{"compound": "NaAsS2", "space_group": "C2/c", "method": "N12", "heat of formation [eV/atom]": -0.54}
{"compound": "Sr3Si5", "space_group": "Cmcm", "method": "r2SCAN", "heat of formation [eV/atom]": -0.42}
{"compound": "Cs3TlI4", "space_group": "R-3m", "method": "r2SCAN", "heat of formation [eV/atom]": -1.51}
{"compound": "Ag2CuSn2", "space_group": "C2/m", "method": "PET-OMat-S (machine-learned potential)", "heat of formation [eV/atom]": 0.09}
{"compound": "Sr2NiO3Cl", "space_group": "P4/nmm", "method": "r2SCAN+U", "heat of formation [eV/atom]": -2.34}
{"compound": "MgTiAu6", "space_group": "C2/m", "method": "r2SCAN", "heat of formation [eV/atom]": -0.36}
{"compound": "CoSbS", "space_group": "P2_1/c", "method": "r2SCAN", "heat of formation [eV/atom]": -0.38}
{"compound": "Ni8In7SnO24", "space_group": "R3", "method": "r2SCAN", "heat of formation [eV/atom]": -1.42}
{"compound": "Cr3C2", "space_group": "Pnma", "method": "r2SCAN", "heat of formation [eV/atom]": 0.00, "experimental value": "formation enthalpy -87.8 kJ/mol (orthorhombic, 298 K)"}
{"compound": "Hf2Zn3", "space_group": "Cmcm", "method": "r2SCAN", "heat of formation [eV/atom]": -0.25}
{"compound": "MoCoCu2", "space_group": "P4/mmm", "method": "MACE-MPA-0 (machine-learned potential)", "heat of formation [eV/atom]": 0.33}
{"compound": "V5W5Si6", "space_group": "Amm2", "method": "r2SCAN", "heat of formation [eV/atom]": -0.45}